Simulation summary

crystal	space group	method	remark	result
A-type yttrium(III) oxide	-	BLYP	-	unit cell volume (Z = 1) 71.54 Å³
Bi2Ge3O9	P63/m, No. 176	LAK	-	unit cell volume 435.1 Å³; number of formula units Z 2
CaMo4Au2	P4mm	r2SCAN	-	unit cell volume 266.1 Å³; number of atoms in the cell 14
MgCdRh8Zn4Sn2	I4/mmm, No. 139	SevenNet-l3i5 (machine-learned potential)	-	unit cell volume 484.8 Å³; number of formula units Z 2
hcp tin	-	PBEsol	-	unit cell volume (2 atoms) 52.12 Å³
Cs2NiF6	Fm-3m	PBE	-	unit cell volume (Z = 4) 748.9 Å³; volume per atom 20.80 Å³
Cs3Eu2Cl9	P-3m1	r²SCAN+rVV10	-	unit cell volume (Z = 1) 454.9 Å³
Ge3Sn	R3m	GFN1-xTB (tight binding)	-	unit cell volume (hexagonal axes) 314.2 Å³; number of formula units Z 3
Ag4CuI4Br	I-4	r²SCAN+rVV10	-	unit cell volume (Z = 2) 636.6 Å³
CoNi2B3	C2/m, No. 12	BLYP	-	unit cell volume (24 atoms) 201.1 Å³
TaWCN	P-6m2	r2SCAN	-	unit cell volume (8 atoms) 85.44 Å³
cupric nitrate (Cu(NO3)2)	P-1, No. 2	PBEsol	-	unit cell volume (Z = 2) 234.5 Å³
divanadium pentasulfide (V2S5)	P21/m, No. 11	r²SCAN+rVV10	-	unit cell volume (14 atoms) 282.7 Å³; volume per atom 20.19 Å³
Ca2RuN2	I4/mmm, No. 139	MS-B86bl	-	unit cell volume (10 atoms) 165.7 Å³; volume per atom 16.57 Å³
TiSiGe	Fdd2	PBEsol	-	unit cell volume (Z = 8) 351.3 Å³
K3NiO2(O2)2	C2/c, No. 15	r2SCAN	-	unit cell volume 748.8 Å³; number of atoms in the cell 40; volume per atom 18.72 Å³
PdNiSi2	Pmm2, No. 25	PET-OMat-S (machine-learned potential)	doubtful	unit cell volume 156.2 Å³; number of atoms in the cell 12
calcium nitride (Ca3N2)	P-3m1, No. 164	r2SCAN	-	unit cell volume (Z = 1) 85.65 Å³; volume per atom 17.13 Å³
Ruddlesden-Popper Sr2TiO4	I4/mmm	HSE06	-	unit cell volume 189.0 Å³; number of formula units Z 2; volume per atom 13.50 Å³
CoPtI4	P42/mcm, No. 132	r²SCAN+U+rVV10	-	unit cell volume 483.6 Å³; number of atoms in the cell 12
Ho3SbO3	C2/m, No. 12	r2SCAN	-	unit cell volume 506.0 Å³; number of atoms in the cell 28; volume per atom 18.07 Å³
Pb2SSe	R-3m	PBE	-	unit cell volume (hexagonal axes, 12 atoms) 341.1 Å³
Zr2TaSe6	R-3, No. 148	rev-vdW-DF2	-	unit cell volume (hexagonal axes) 642.1 Å³; number of atoms in the cell 27
zinc(II) oxide (ZnO)	P63mc, No. 186	MACE-MPA-0 (machine-learned potential)	-	unit cell volume 198.8 Å³; number of atoms in the cell 16